DFT results

Within PBE, trigonal GaBAsSb in P3m1, #156 is found to have a conventional cell volume (4 atoms) of 81.23 Å³ and a volume per atom of 20.31 Å³.
monoclinic CsSCN in Cm, #8 was studied in r²SCAN, where its conventional cell volume (8 atoms) equals 220.6 Å³.
B2 MgAu in Pm-3m was studied in PBEsol, where its conventional cell volume (Z = 1) equals 34.54 Å³.
orthorhombic Ag6MnO5 in Cmcm, #63 was studied in PBE+U, where its conventional cell volume equals 696.0 Å³ and its number of formula units Z equals 4.
rhombohedral In2Ga3PAs4 in R3m, #160 was studied in optB88-vdW, where its conventional cell volume (hexagonal axes, 30 atoms) equals 760.6 Å³ and its volume per atom equals 25.36 Å³.
Na2HgO2 in I4/mmm was studied in PBE, where its conventional cell volume equals 162.4 Å³, its number of formula units Z equals 2 and its volume per atom equals 16.24 Å³.
Within HSE06, LiLaRe2O6 in R3 is found to have a conventional cell volume (hexagonal axes, Z = 3) of 352.5 Å³ and a volume per atom of 11.75 Å³.
Within EAM (force field), Ag5Cu2Au in Pm (remark: doubtful: it relaxed to a cell whose proportions differ from the given one's by over 8%) is found to have a conventional cell volume (8 atoms) of 127.6 Å³.